DFT results

- hexagonal ScGa₂ in P6/mmm, no. 191: DFT-r2SCAN Sc 3d PDOS at E_F (states/eV/Sc atom) 0.67, Ga 4s PDOS at E_F (states/eV/Ga atom) 0.031, Ga 4p PDOS at E_F (states/eV/Ga atom) 0.17
- hexagonal Ru₇B₃ in P6₃mc, no. 186: DFT-r2SCAN Ru 4d PDOS at E_F (states/eV/Ru atom) 1.09, B 2p PDOS at E_F (states/eV/B atom) 0.096
- tetragonal Sr₂Ca₅Mg in I4/mmm, no. 139: DFT-r2SCAN Sr 4d PDOS at E_F (states/eV/Sr atom) 1.31, Ca 3d PDOS at E_F (states/eV/Ca atom) 0.91
- tetragonal Sc₁₀Sn₄N₃ in I4/mmm, no. 139: DFT-r2SCAN Sc 3d PDOS at E_F (states/eV/Sc atom) 0.91, Sn 5s PDOS at E_F (states/eV/Sn atom) 0.005, Sn 5p PDOS at E_F (states/eV/Sn atom) 0.091, N 2p PDOS at E_F (states/eV/N atom) 0.038
- Ca2Zn4AlGe3 in P-4m2: DFT-r2SCAN Ca 3d PDOS at E_F (states/eV/Ca atom) 0.17, Zn 3d PDOS at E_F (states/eV/Zn atom) 0.011, Al 3p PDOS at E_F (states/eV/Al atom) 0.26, Ge 4s PDOS at E_F (states/eV/Ge atom) 0.029, Ge 4p PDOS at E_F (states/eV/Ge atom) 0.25
- tetragonal Y₄Mg₃Fe in P4/mmm, no. 123: DFT-r2SCAN Y 4d PDOS at E_F (states/eV/Y atom) 1.20, Fe 3d PDOS at E_F (states/eV/Fe atom) 1.60
- LaAgGa6 in P4/mmm: DFT-r2SCAN La 5d PDOS at E_F (states/eV/La atom) 0.27, La 4f PDOS at E_F (states/eV/La atom) 0.14, Ag 4d PDOS at E_F (states/eV/Ag atom) 0.026, Ga 4s PDOS at E_F (states/eV/Ga atom) 0.050, Ga 4p PDOS at E_F (states/eV/Ga atom) 0.15
- Mn2Pd2PtAu2 in C2/m: DFT-r2SCAN Mn 3d PDOS at E_F (states/eV/Mn atom) 0.18, Pd 4d PDOS at E_F (states/eV/Pd atom) 0.24, Pt 5d PDOS at E_F (states/eV/Pt atom) 0.30, Au 5d PDOS at E_F (states/eV/Au atom) 0.094
- Ca2Sc3Bi4 in P21/c: r²SCAN+rVV10 Ca 3d PDOS at E_F (states/eV/Ca atom) 0.22, Sc 3d PDOS at E_F (states/eV/Sc atom) 0.91, Bi 6s PDOS at E_F (states/eV/Bi atom) 0.005, Bi 6p PDOS at E_F (states/eV/Bi atom) 0.051
- tetragonal BaRuGaP in P4/nmm, no. 129: DFT-r2SCAN Ba 5d PDOS at E_F (states/eV/Ba atom) 0.30, Ru 4d PDOS at E_F (states/eV/Ru atom) 0.28, Ga 4s PDOS at E_F (states/eV/Ga atom) 0.048, Ga 4p PDOS at E_F (states/eV/Ga atom) 0.46, P 3p PDOS at E_F (states/eV/P atom) 0.077
- monoclinic PdCu₄Ge in C2/m, no. 12: DFT-r2SCAN Pd 4d PDOS at E_F (states/eV/Pd atom) 0.27, Cu 3d PDOS at E_F (states/eV/Cu atom) 0.12, Ge 4s PDOS at E_F (states/eV/Ge atom) 0.084, Ge 4p PDOS at E_F (states/eV/Ge atom) 0.51
- tetragonal Hf₂AgAu in P4mm, no. 99: DFT-r2SCAN Hf 5d PDOS at E_F (states/eV/Hf atom) 0.58, Ag 4d PDOS at E_F (states/eV/Ag atom) 0.026, Au 5d PDOS at E_F (states/eV/Au atom) 0.042
- monoclinic Hf₂V₂C₃ in C2/m, no. 12: DFT-r2SCAN Hf 5d PDOS at E_F (states/eV/Hf atom) 0.27, V 3d PDOS at E_F (states/eV/V atom) 0.86, C 2p PDOS at E_F (states/eV/C atom) 0.074
- monoclinic Sr₆InRu₂O₁₂ in C2/m, no. 12: DFT-r2SCAN Sr 4d PDOS at E_F (states/eV/Sr atom) 0.040, In 5s PDOS at E_F (states/eV/In atom) 0.00, In 5p PDOS at E_F (states/eV/In atom) 0.010, Ru 4d PDOS at E_F (states/eV/Ru atom) 1.44, O 2p PDOS at E_F (states/eV/O atom) 0.11
- tetragonal MgPd₁₂Al₃ in P4/mmm, no. 123: DFT-r2SCAN Pd 4d PDOS at E_F (states/eV/Pd atom) 0.82, Al 3p PDOS at E_F (states/eV/Al atom) 0.13
- Y5Ga2Al in I4/mcm: DFT-r2SCAN Y 4d PDOS at E_F (states/eV/Y atom) 0.82, Ga 4s PDOS at E_F (states/eV/Ga atom) 0.023, Ga 4p PDOS at E_F (states/eV/Ga atom) 0.27, Al 3p PDOS at E_F (states/eV/Al atom) 0.17
- Ba6PSe2Br3 in C2/m: r²SCAN+rVV10 Ba 5d PDOS at E_F (states/eV/Ba atom) 0.62, P 3p PDOS at E_F (states/eV/P atom) 0.040, Se 4p PDOS at E_F (states/eV/Se atom) 0.027, Br 4p PDOS at E_F (states/eV/Br atom) 0.027
- monoclinic Ba₂CaYTe₄ in P2/m, no. 10: r²SCAN+rVV10 Ba 5d PDOS at E_F (states/eV/Ba atom) 0.45, Ca 3d PDOS at E_F (states/eV/Ca atom) 0.18, Y 4d PDOS at E_F (states/eV/Y atom) 0.89, Te 5s PDOS at E_F (states/eV/Te atom) 0.002, Te 5p PDOS at E_F (states/eV/Te atom) 0.038
- Y2AgSi in Amm2: DFT-r2SCAN Y 4d PDOS at E_F (states/eV/Y atom) 0.74, Ag 4d PDOS at E_F (states/eV/Ag atom) 0.058, Si 3p PDOS at E_F (states/eV/Si atom) 0.12
- tetragonal Hf₃Pt₁₂Zn in P4/mmm, no. 123: DFT-r2SCAN Hf 5d PDOS at E_F (states/eV/Hf atom) 0.14, Pt 5d PDOS at E_F (states/eV/Pt atom) 0.46, Zn 3d PDOS at E_F (states/eV/Zn atom) 0.006
- orthorhombic Ca₂IrPtGe₄ in Amm2, no. 38: DFT-r2SCAN Ca 3d PDOS at E_F (states/eV/Ca atom) 0.24, Ir 5d PDOS at E_F (states/eV/Ir atom) 0.45, Pt 5d PDOS at E_F (states/eV/Pt atom) 0.21, Ge 4s PDOS at E_F (states/eV/Ge atom) 0.068, Ge 4p PDOS at E_F (states/eV/Ge atom) 0.30
- tetragonal Ti₄PdZn in P4/mmm, no. 123: DFT-r2SCAN Ti 3d PDOS at E_F (states/eV/Ti atom) 0.74, Pd 4d PDOS at E_F (states/eV/Pd atom) 0.20, Zn 3d PDOS at E_F (states/eV/Zn atom) 0.014
- hexagonal Ca₂PdGa₃ in P6₃/mmc, no. 194: DFT-r2SCAN Ca 3d PDOS at E_F (states/eV/Ca atom) 0.29, Pd 4d PDOS at E_F (states/eV/Pd atom) 0.24, Ga 4s PDOS at E_F (states/eV/Ga atom) 0.056, Ga 4p PDOS at E_F (states/eV/Ga atom) 0.40
- hexagonal Ce₂Ni₁₂As₇ in P-6, no. 174: DFT-r2SCAN Ce 5d PDOS at E_F (states/eV/Ce atom) 0.39, Ce 4f PDOS at E_F (states/eV/Ce atom) 1.60, Ni 3d PDOS at E_F (states/eV/Ni atom) 0.53, As 4s PDOS at E_F (states/eV/As atom) 0.020, As 4p PDOS at E_F (states/eV/As atom) 0.25
- tetragonal MgNbNi₆ in P4/mmm, no. 123: DFT-r2SCAN Nb 4d PDOS at E_F (states/eV/Nb atom) 0.18, Ni 3d PDOS at E_F (states/eV/Ni atom) 0.62
- orthorhombic YPdAg₂ in Cmcm, no. 63: DFT-r2SCAN Y 4d PDOS at E_F (states/eV/Y atom) 0.67, Pd 4d PDOS at E_F (states/eV/Pd atom) 0.14, Ag 4d PDOS at E_F (states/eV/Ag atom) 0.038
- YbAu3Al7 in R-3c: DFT-r2SCAN Yb 5d PDOS at E_F (states/eV/Yb atom) 0.48, Yb 4f PDOS at E_F (states/eV/Yb atom) 3.45, Au 5d PDOS at E_F (states/eV/Au atom) 0.044, Al 3p PDOS at E_F (states/eV/Al atom) 0.23
- AuIrTe4 in P2/m: r²SCAN+rVV10 Au 5d PDOS at E_F (states/eV/Au atom) 0.092, Ir 5d PDOS at E_F (states/eV/Ir atom) 0.11, Te 5s PDOS at E_F (states/eV/Te atom) 0.010, Te 5p PDOS at E_F (states/eV/Te atom) 0.14
- tetragonal CaY₂Au₃ in P4/mmm, no. 123: DFT-r2SCAN Ca 3d PDOS at E_F (states/eV/Ca atom) 0.42, Y 4d PDOS at E_F (states/eV/Y atom) 0.76, Au 5d PDOS at E_F (states/eV/Au atom) 0.079
- hexagonal Zr₆RhAl₂ in P-62m, no. 189: DFT-r2SCAN Zr 4d PDOS at E_F (states/eV/Zr atom) 1.22, Rh 4d PDOS at E_F (states/eV/Rh atom) 0.36, Al 3p PDOS at E_F (states/eV/Al atom) 0.38
- orthorhombic CaLaAl₂ in Amm2, no. 38: DFT-r2SCAN Ca 3d PDOS at E_F (states/eV/Ca atom) 0.51, La 5d PDOS at E_F (states/eV/La atom) 1.09, La 4f PDOS at E_F (states/eV/La atom) 0.078, Al 3p PDOS at E_F (states/eV/Al atom) 0.72
- monoclinic Ba₁₂Pt₂Bi₅ in C2/m, no. 12: r²SCAN+rVV10 Ba 5d PDOS at E_F (states/eV/Ba atom) 0.15, Pt 5d PDOS at E_F (states/eV/Pt atom) 0.018, Bi 6s PDOS at E_F (states/eV/Bi atom) 0.006, Bi 6p PDOS at E_F (states/eV/Bi atom) 0.049